DFT results

| formula | symmetry | case | method | remark | energy of cleavage [J m⁻²] |
|---|---|---|---|---|---|
| monoclinic BiSb₅Te₉ | Cm | 2D sheet, layer count 1 | PBE+D3(BJ) | - | 0.46 |
| beta-indium monoselenide | - | 2D sheet, 3-layer slab | r2SCAN+D3(BJ) | - | 0.26 |
| monoclinic ordered W₀.₅Mo₀.₅Te₂ | Cm | 2D sheet, 4-layer slab | rVV10 | - | 0.46 |
| hexagonal boron nitride | P6̄m2 | 2D sheet, 3-layer slab | r2SCAN+rVV10 | - | 0.42 |
| SnSSe | P63mc | sheet, 2 layers | PET-MAD-S 1.6+D3(BJ) (machine-learned potential) | - | 0.32 |
| HfZrS4 | P2/m | sheet, 2 layers | PBE+D3(BJ) | - | 0.42 |
| 6H-cadmium iodide | P3̄m1 | 2D sheet, layer count 1 | PET-OMat-S+D3(BJ) (machine-learned potential) | - | 0.21 |
| hexagonal ordered In₀.₅Ga₀.₅Se | P6₃mc | 2D sheet, 2-layer slab | PBE+D3(BJ) | - | 0.31 |
| WSSe | Cm | sheet, 2 layers | SevenNet-l3i5+D3(BJ) (machine-learned potential) | - | 0.60 |
| orthorhombic NbTe₄W | Pmn2₁ | 2D sheet, 2-layer slab | LDA | - | 0.43 |
| rhombohedral BiSbSe₃ | R3m | 2D sheet, layer count 1 | PET-MAD-S 1.6+D3(BJ) (machine-learned potential) | - | 0.36 |
| hexagonal HgPbSeTe | P6₃mc | 2D sheet, 2-layer slab | PET-OMAD-S+D3(BJ) (machine-learned potential) | - | 0.49 |
| Ge2SeTe | Pmc21 | sheet, 2 layers | r2SCAN+rVV10 | doubtful: the cells may differ in a second way, such as a distortion that only some of them made, so their differences needn't come from the stated change | 0.52 |
| beta-GaS | P63/mmc | sheet, 3 layers | PBE+D3(BJ) | - | 0.31 |
| ScSbSeTe2 | R3m | sheet, 1 layer | PBE+D3(BJ) | - | 0.60 |
| CdI2-type magnesium iodide | - | 2D sheet, 3-layer slab | PBE+D3(BJ) | - | 0.23 |
| monoclinic BiSbTe₃ | P2/m | 2D sheet, layer count 1 | PBE+D3(BJ) | - | 0.47 |
| orthorhombic hafnium pentatelluride | Cmcm | 2D sheet, 2-layer slab | r2SCAN+D3(BJ) | doubtful: the k-mesh, or the interpolation on it, may be too coarse | 0.29 |
| monoclinic ordered Hf₀.₅Ti₀.₅S₂ | P2/m | 2D sheet, 2-layer slab | SevenNet-l3i5+D3(BJ) (machine-learned potential) | - | 0.48 |
| monoclinic ordered Sb₂S₁.₅Te₁.₅ | Cm | 2D sheet, layer count 1 | PBE+D3(BJ) | - | 0.39 |
| rhombohedral ordered AlSe₀.₅S₀.₅ | R3m | 2D sheet, layer count 1 | PBE+D3(BJ) | - | 0.29 |
| orthorhombic lead selenide | Cmcm | 2D sheet, 3-layer slab | rev-vdW-DF2 | - | 0.45 |
| MgZnCl4 | C2/m | sheet, 1 layer | PBE+D3(BJ) | - | 0.20 |
| 1T-hafnium diselenide | - | 2D sheet, 4-layer slab | SevenNet-0+D3(BJ) (machine-learned potential) | - | 0.47 |